DFT results

ordered TaW0.5Mo0.5P2 (P3m1, #156) / PET-OMAD-S (machine-learned potential) / C44: 201.2 GPa / polycrystalline Poisson's ratio ν (Hill average): 0.268 / isotropic aggregate V_P: 5.827 km s⁻¹ / polycrystalline transverse sound velocity: 3.282 km s⁻¹ / elastic-constant Debye temperature T_D: 443.1 K
In3Ga2Al2Sb7 (R3m, #160) / DFT-PBEsol / C44: 22.19 GPa / polycrystalline Poisson's ratio ν (Hill average): 0.281 / Vickers hardness predicted by an empirical model: 3.667 GPa / isotropic aggregate V_P: 3.893 km s⁻¹ / polycrystalline transverse sound velocity: 2.147 km s⁻¹ / elastic-constant Debye temperature T_D: 226.0 K
La3Al4Ge2 (P-62m, #189) / SevenNet-l3i5 (machine-learned potential) / C44: 31.90 GPa / polycrystalline Poisson's ratio ν (Hill average): 0.367 / isotropic aggregate V_P: 3.992 km s⁻¹ / polycrystalline transverse sound velocity: 1.830 km s⁻¹ / elastic-constant Debye temperature T_D: 214.9 K
YGeS (P4/nmm, #129) / PET-MAD-S 1.6 (machine-learned potential) / C44: 45.16 GPa / polycrystalline Poisson's ratio ν (Hill average): 0.231 / isotropic aggregate V_P: 5.585 km s⁻¹ / polycrystalline transverse sound velocity: 3.304 km s⁻¹ / elastic-constant Debye temperature T_D: 395.5 K
Pd15AgSn4 (P4/mmm, #123) / PET-OMat-S (machine-learned potential) / C44: 64.66 GPa / polycrystalline Poisson's ratio ν (Hill average): 0.354 / isotropic aggregate V_P: 4.295 km s⁻¹ / polycrystalline transverse sound velocity: 2.040 km s⁻¹ / elastic-constant Debye temperature T_D: 269.1 K
Li2BaP2 (I4/mmm) / DFT-PBEsol / C44: 49.69 GPa / polycrystalline Poisson's ratio ν (Hill average): 0.155 / isotropic aggregate V_P: 5.330 km s⁻¹ / polycrystalline transverse sound velocity: 3.407 km s⁻¹ / elastic-constant Debye temperature T_D: 416.0 K
ordered Ga0.5In0.5S (R3m, #160) / DFT-PBEsol / C44: 27.36 GPa / polycrystalline Poisson's ratio ν (Hill average): 0.286 / isotropic aggregate V_P: 4.318 km s⁻¹ / polycrystalline transverse sound velocity: 2.364 km s⁻¹ / elastic-constant Debye temperature T_D: 289.4 K
SnZnTe2 (P3m1, #156) / rVV10 / C44: 6.91 GPa / polycrystalline Poisson's ratio ν (Hill average): 0.307
Ir4Co (R-3m) / PET-OMat-S (machine-learned potential) / C44: 162.9 GPa / polycrystalline Poisson's ratio ν (Hill average): 0.237 / isotropic aggregate V_P: 5.254 km s⁻¹ / polycrystalline transverse sound velocity: 3.084 km s⁻¹ / elastic-constant Debye temperature T_D: 423.3 K
ScIrGa (P-6m2, #187) / PET-MAD-S 1.6 (machine-learned potential) / C44: 39.97 GPa / polycrystalline Poisson's ratio ν (Hill average): 0.339 / isotropic aggregate V_P: 4.484 km s⁻¹ / polycrystalline transverse sound velocity: 2.214 km s⁻¹ / elastic-constant Debye temperature T_D: 289.7 K
ordered Rb0.5Na0.5CuSe (P-3m1, #164) / DFT-PBEsol / C44: 16.23 GPa / polycrystalline Poisson's ratio ν (Hill average): 0.259 / isotropic aggregate V_P: 3.865 km s⁻¹ / polycrystalline transverse sound velocity: 2.205 km s⁻¹ / elastic-constant Debye temperature T_D: 258.5 K
AgInAl2O4 (P-6m2) / MACE-MPA-0 (machine-learned potential) / C44: 37.05 GPa / polycrystalline Poisson's ratio ν (Hill average): 0.287 / isotropic aggregate V_P: 6.391 km s⁻¹ / polycrystalline transverse sound velocity: 3.494 km s⁻¹ / elastic-constant Debye temperature T_D: 506.4 K
Ir4Zn3Si (I4/mmm) / PET-MAD-S 1.6 (machine-learned potential) / C44: 105.4 GPa / polycrystalline Poisson's ratio ν (Hill average): 0.299 / isotropic aggregate V_P: 4.845 km s⁻¹ / polycrystalline transverse sound velocity: 2.593 km s⁻¹ / elastic-constant Debye temperature T_D: 364.2 K
MgCu2ZnGa2 (P-3m1) / PET-MAD-S 1.6 (machine-learned potential) / C44: 5.58 GPa / polycrystalline Poisson's ratio ν (Hill average): 0.398
RbAlSi (P63/mmc) / PET-OMat-S+D3(BJ) (machine-learned potential) / C44: 8.27 GPa / polycrystalline Poisson's ratio ν (Hill average): 0.283 / isotropic aggregate V_P: 4.815 km s⁻¹ / polycrystalline transverse sound velocity: 2.648 km s⁻¹ / elastic-constant Debye temperature T_D: 284.0 K
RuRhInSn (F-43m, #216) / DFT-PBEsol / C44: 70.71 GPa / polycrystalline Poisson's ratio ν (Hill average): 0.360 / isotropic aggregate V_P: 4.796 km s⁻¹ / polycrystalline transverse sound velocity: 2.240 km s⁻¹ / elastic-constant Debye temperature T_D: 296.3 K